First-principles data

NbZnGa (P4/nmm)
functional: PET-OMat-S (machine-learned potential)
unit cell volume (Z = 2): 96.16 Å³

Mg$_8$NiPd$_5$Cu$_2$ intermetallic (P2/m, no. 10)
functional: GGA-PBEsol
unit cell volume: 243.7 Å³
number of formula units Z: 1

Sr$_2$CdO$_3$ (strontium cadmium oxide) (Immm, no. 71)
functional: GGA-PBEsol
unit cell volume (Z = 2): 184.6 Å³

SrLa$_3$As$_4$ (strontium lanthanum arsenide) (P2/c, no. 13)
functional: r²SCAN+rVV10
conventional cell volume (Z = 2): 477.4 Å³